First-principles data

## CrCu$_4$Sn (F$\bar{4}$3m)
DFT (r2SCAN) results
plasma frequency: 3.43 eV
rms Fermi velocity: 4.49 ×10⁵ m/s
resistivity times mean free path: 20.4 ×10⁻¹⁶ Ω m²
spin polarisation of current: 70 %

## NbMoSi (P$\bar{6}$2m)
DFT (r2SCAN) results
plasma frequency: 2.29 eV
rms Fermi velocity: 2.97 ×10⁵ m/s
resistivity times mean free path: 29.7 ×10⁻¹⁶ Ω m²
lowest plasma frequency: 1.84 eV
highest plasma frequency: 3.01 eV
resistivity times mean free path along best axis: 18.3 ×10⁻¹⁶ Ω m²